Simulation summary

InBPSb (space group R3m, no. 160), -1.5% biaxial strain in the (0001) plane
functional: LDA+SOC
remark: doubtful: the gap is so narrow that the bands may be crossed or inverted
calculated band gap: 0.08 eV

Ba5Au6P6 (space group P-31m, no. 162)
functional: r2SCAN meta-GGA
formation energy: -0.89 eV/atom

Cs2ScInF6 (space group Fm-3m, no. 225)
functional: r2SCAN+rVV10
density: 4.54 g/cm³
cohesive energy: 4.71 eV/atom

Ga2AlP2As (space group P3m1, no. 156)
functional: DFT (PBE)
elastic constant C13: 33.71 GPa
elastic constant C33: 152.4 GPa
elastic constant C44: 41.07 GPa